Simulation summary

ordered In0.75Al1.25O3 (Ia-3d, cubic) by r2SCAN → depth of absorption at 30.4 nm by TDDFT 15.0 nm, depth of absorption at 58.4 nm by TDDFT 6.7 nm, reflectance at 30.4 nm by TDDFT 0.90 %, reflectance at 58.4 nm by TDDFT 16.6 %
KFe2S3 (Cmcm, orthorhombic) by r2SCAN → depth of absorption at 30.4 nm by TDDFT 60.2 nm, depth of absorption at 58.4 nm by TDDFT 13.7 nm, reflectance at 30.4 nm by TDDFT 0.33 %, reflectance at 58.4 nm by TDDFT 5.8 %